Computed values

When LiFeF6 (R-3) (+3.6% shear strain between [0001] and [11-20]) is calculated with HSE, the magnetization M is 0.38 Bohr magnetons per atom.
We ran r²SCAN on Ga4Ni8Sc3 (Fm-3m, No. 225) and found that its unscreened Drude ħω_p is 3.21 eV, its lowest-energy plasmon is 14.55 eV, its −ε1/ε2 at 633 nm is 0.42, its αs (opaque sample) is 36 %, its luminous transmittance of a 10 nm thick film is 29 % and its mean interband ε″ (800–2500 nm) is 44.
When Cr2Se3S (P3m1, No. 156) (T = 300 K) is calculated with r2SCAN+rVV10, the cubic anharmonic force as a percentage of the harmonic force at classical thermal displacements is 17, the 100 × τ_4ph⁻¹/τ_total⁻¹ for heat-carrying modes is 5 and the Wigner coherence term as a percentage of total κL is 0.00.
When Sn5S3Te2 (C2/m) is calculated with optB88-vdW, the V/N is 29.3 Å³/atom.
When Sn3Ca2O8 (P63mc, No. 186) is calculated with r²SCAN (remark: without LO-TO splitting), the ω_max(Γ) is 652 cm^-1.
When the O–vacancy pair (O_C–V_C) in C (Fd-3m, No. 227) is calculated with HSE, the ε(2−/1−) − Ev is 4.89 eV and the Ec − ε(2−/1−) is 0.42 eV.
When AuIrHf4 (P4/mmm, No. 123) is calculated with HSE, the C33 is 196.0 GPa, the C44 is 92.20 GPa, the Poisson's ratio from the Hill-averaged bulk and shear moduli is 0.299, the speed of sound (longitudinal, polycrystalline) is 3.982 km/s, the speed of sound (shear waves, polycrystal) is 2.132 km/s and the Debye temperature from elastic constants is 262.6 K.
We ran r2SCAN+rVV10 with HSE06 band edges on Cd (0001)/Al2O3 (11−20) (corundum structure) and found that its Ec − EF at the interface is 2.46 eV.
We ran HSE on NiSe2O5 (C2/c) and found that its calculated band gap is 4.50 eV.
We ran HSE on the (013) facet of IrNbS4 (Pmn21, No. 31) (terminated by S over S, NbS (out of Nb2S), a half-occupied layer of S, S, IrS (out of IrS2), Nb, S and Ir2S2, from the bulk band edges) and found that its surface electron affinity χ is 5.33 eV.
We ran r²SCAN on Pt5RhMg2 (Pbam, No. 55) and found that its EFG Vzz (Mg) is -0.04 ×10²¹ V/m², its absolute value of the nuclear quadrupole coupling constant of magnesium is 0.216 MHz, its highest-frequency Mg NQR line is 0.064 MHz, its EFG Vzz (Rh) is -2.75 ×10²¹ V/m² and its EFG asymmetry parameter η at the Rh site is 0.15.
When Ag3Bi3TiS8 (R-3m) is calculated with r2SCAN shifted to the HSE06 gap, the refractive index perpendicular to the c axis at 589 nm is 3.57 and the nc(589 nm) is 3.88.